Task: estimate the r²SCAN result for BaIrPd2In4 (R-3m).
Answer: formation energy per atom -0.50 eV atom⁻¹

Task: estimate the SevenNet-l3i5 (machine-learned potential) result for Ca3MgIn16 (Pm, #6) (remark: doubtful: it relaxed to a cell whose proportions differ from the given one's by over 8%).
Answer: formation energy per atom -0.17 eV atom⁻¹

Q: What does r2SCAN+rVV10 give for Na3Sn4S8 (C2/m, #12)?
A: The formation energy per atom is -0.77 eV atom⁻¹.

Q: What does r²SCAN give for NaCa4Mg2ScS8 (C2/m)?
A: The formation energy per atom is -2.13 eV atom⁻¹.